{"formula": "BaYPt2", "sg": "P4/mmm, #123", "xc": "r2SCAN meta-GGA", "states at the Fermi level [per eV per atom]": 0.44}
{"formula": "Ca2Zn12Ga5", "sg": "R-3m, #166", "xc": "r2SCAN meta-GGA", "resistivity times mean free path along worst axis [×10⁻¹⁶ Ω m²]": 23.1}
{"formula": "Na(H2SO4)3(HSO4)", "sg": "P1, #1", "xc": "r2SCAN+rVV10", "mean Bader charge (Na) [e]": 0.91, "mean Bader charge (H) [e]": 0.68, "mean Bader charge (S) [e]": 4.06, "mean Bader charge (O) [e]": -1.37}
{"formula": "TaMoGe2Si2", "sg": "Amm2, #38", "xc": "r2SCAN+SOC", "density of states within about 0.4 eV of the Fermi level [states/eV per atom]": 0.271}
{"formula": "Ba8In2P", "sg": "C2/m, #12", "xc": "r2SCAN meta-GGA", "states at the Fermi level per eV per atom of its element (Ba 5d)": 0.24, "states at the Fermi level per eV per atom of its element (In 5s)": 0.012, "states at the Fermi level per eV per atom of its element (In 5p)": 0.39, "states at the Fermi level per eV per atom of its element (P 3p)": 0.032}
{"formula": "Cs2Ba3Cu2Sb2S10", "sg": "C2/m", "case": "Cu vacancy, in the growth that favours it most", "xc": "r2SCAN+rVV10 with HSE06 band edges", "remark": "further charges may be stable; From another starting structure this defect rearranged the whole cell, so a lower form exists, its energies are upper limits, and its levels may be wrong", "formation energy with Fermi level in mid gap [eV]": -0.24}
{"formula": "Sr2ScTaO6", "sg": "P4/mmm, #123", "case": "+1.5% uniaxial strain along [001]", "xc": "PET-MAD-S 1.6 (machine-learned potential)", "volume [Å³/atom]": 13.4}
{"formula": "K2FeF5", "sg": "Pnma, #62", "xc": "r2SCAN+U and HSE06", "static permittivity": 7.7}
{"formula": "pyrochlore gadolinium zirconate", "xc": "r2SCAN meta-GGA", "bulk modulus [GPa]": 177, "measured": "bulk modulus = 178 GPa (pyrochlore)"}
{"formula": "InGaPAs", "sg": "P3m1", "case": "+0.8% biaxial strain in the (10-10) plane", "xc": "GFN1-xTB (tight binding)", "volume [Å³/atom]": 24.7}
{"formula": "AgHg2AlS4", "sg": "I-42m, #121", "case": "temperature: 300", "xc": "Boltzmann equation in the hybrid HSE06", "mean lattice thermal conductivity at 300 K by the Boltzmann equation in HSE06 [W/(m K)]": 0.847, "lattice thermal conductivity in its worst direction at 300 K by the Boltzmann equation in HSE06 [W/(m K)]": 0.75, "ratio of the best direction's lattice thermal conductivity to the worst's at 300 K by the Boltzmann equation in HSE06": 1.20, "mean width of the phonons, as a share of their frequency, at 300 K by the Boltzmann equation in HSE06 [%]": 5.43, "share of the lattice thermal conductivity that is tunnelling between modes at 300 K by the Boltzmann equation in HSE06 [%]": 15.22}
{"formula": "Si16BC14N", "sg": "P1, #1", "xc": "r2SCAN meta-GGA", "shear modulus [GPa]": 196, "Young's modulus [GPa]": 453}
{"formula": "La3MgAlS7", "sg": "P6_3, #173", "case": "at 300 K", "xc": "r2SCAN meta-GGA", "cubic forces at classical thermal displacements percent of harmonic": 17, "four phonon percent of heat carrying phonons scattering": 6, "tunnelling percent of conductivity": 11}
{"formula": "Au7Zn3", "sg": "C2/m", "xc": "r2SCAN meta-GGA", "absorption of a small sphere in water (400 to 700 nm) [μm²/μm³]": 24, "absorption of a small sphere in water (700 to 1350 nm) [μm²/μm³]": 1.5}
{"formula": "Fe2Pt2Al", "sg": "C2/m, #12", "xc": "LDA+SOC", "density of states within about 0.2 eV of the Fermi level [states/eV per atom]": 0.856, "largest spin moment on one atom [μB]": 2.406, "largest orbital moment on one atom, in size [μB]": 0.039}
{"formula": "β-copper iodide", "sg": "P6_3mc, #186", "xc": "r2SCAN and r2SCAN+rVV10", "remark": "signs depend on the cell's orientation", "electrons' part of the Pockels coefficient (r33) [pm/V]": 0.16, "electrons' part of the Pockels coefficient (r13) [pm/V]": -0.39, "electrons' part of the Pockels coefficient (r51) [pm/V]": -0.38}
{"formula": "Mg2PdZn2", "sg": "C2/c, #15", "xc": "r2SCAN meta-GGA", "absorption of a small sphere in water (400 to 700 nm) [μm²/μm³]": 17, "absorption of a small sphere in water (700 to 1350 nm) [μm²/μm³]": 2.6}
{"formula": "Cd2SeS", "sg": "P-4m2", "case": "In on Cd's site, in the growth that favours it most", "xc": "r2SCAN+rVV10 with HSE06 band edges", "formation energy with Fermi level at valence band top (charge +1) [eV]": -1.39, "formation energy with Fermi level at valence band top (charge 0) [eV]": 0.35}
{"formula": "La5Cu5O13", "sg": "P4/m, #83", "xc": "r2SCAN meta-GGA", "elastic constant (C11) [GPa]": 231, "elastic constant (C12) [GPa]": 124, "elastic constant (C13) [GPa]": 107, "elastic constant (C33) [GPa]": 318, "elastic constant (C44) [GPa]": 70.9, "elastic constant (C66) [GPa]": 69.4}
{"formula": "La2Y3Pt4", "sg": "P2_1/c, #14", "xc": "r2SCAN meta-GGA", "energy of formation [eV/atom]": -1.21}
{"formula": "Ga3AsSe3", "sg": "Cm, #8", "xc": "r2SCAN and r2SCAN+rVV10", "highest polar longitudinal frequency [cm-1]": 307}
{"formula": "C10H16Ag2I4N4", "sg": "P-1, #2", "case": "positive charge carriers (holes)", "xc": "HSE06 + spin-orbit coupling", "Seebeck coefficient at 900 K (doping 1e+18 per cm³) [μV/K]": 702, "Seebeck coefficient at 900 K (doping 1e+19 per cm³) [μV/K]": 504, "Seebeck coefficient at 900 K (doping 1e+20 per cm³) [μV/K]": 305, "Seebeck coefficient at 900 K (doping 1e+21 per cm³) [μV/K]": 105}
{"formula": "MnAsO4", "sg": "P21/c", "case": "at 600 K", "xc": "r2SCAN+U", "lattice thermal conductivity [W/(m K)]": 2.0, "isotopically pure lattice thermal conductivity [W/(m K)]": 2.0, "lattice thermal conductivity in 100 nm grains [W/(m K)]": 1.9, "lattice thermal diffusivity [mm²/s]": 0.65, "isochoric heat capacity [MJ/(m³ K)]": 3.10, "heat capacity weighted anharmonic linewidth percent of frequency": 6.0}
{"formula": "Cd3SnSe4", "sg": "I-42m", "case": "(100) surface, 9.4 Å film", "xc": "r2SCAN meta-GGA", "surface ionization energy [eV]": 5.42}
{"formula": "Pd2Sn4Sb", "sg": "R-3m", "xc": "r2SCAN meta-GGA", "field gradient Vzz (Pd) [×10²¹ V/m²]": 1.82, "field gradient's asymmetry (Pd)": 0.00, "quadrupole coupling size (Pd) [MHz]": 29.0, "highest NQR line (Pd) [MHz]": 8.71, "field gradient Vzz (Sb) [×10²¹ V/m²]": 13.1, "field gradient's asymmetry (Sb)": 0.00}
{"formula": "Sr4CrFeO6", "sg": "C2/m", "case": "+1.6% uniaxial strain along [001]", "xc": "r2SCAN meta-GGA", "volume [Å³/atom]": 15.1}
{"formula": "RuP2(010)/CuGaSe2(103) heterointerface", "xc": "r2SCAN+rVV10 with HSE06 band edges", "valence offset (film less substrate) [eV]": -0.487, "conduction offset (film less substrate) [eV]": -0.805}
{"formula": "Y3Tl5", "sg": "Cmcm, #63", "xc": "r2SCAN meta-GGA", "bulk modulus [GPa]": 60}
{"formula": "AgRhIO6", "sg": "P-31c, #163", "xc": "r2SCAN meta-GGA", "quadrupole coupling size (I) [MHz]": 126, "highest NQR line (I) [MHz]": 37.9, "field gradient Vzz (O) [×10²¹ V/m²]": -13.0, "field gradient's asymmetry (O)": 0.82, "quadrupole coupling size (O) [MHz]": 8.03, "highest NQR line (O) [MHz]": 2.19}
{"formula": "gallium antimonide-I", "xc": "r2SCAN+rVV10, Reuss's bound at 300 K", "Reuss bulk modulus at 300 K by r2SCAN [GPa]": 54.4, "measured": "bulk modulus = 56 GPa (polycrystal, 298 K)"}
{"formula": "NiSi(011)/As(0001) interface", "xc": "r2SCAN+rVV10", "work of separation [J/m²]": 1.05, "shortest distance across [Å]": 2.28, "contact potential [eV]": 0.34}
{"formula": "Ag2Nb3TeSe6", "sg": "Amm2, #38", "xc": "r2SCAN meta-GGA", "width of hyperbolic range [eV]": 0.17, "mean interband ε2 from 800 to 2500 nm": 2.6}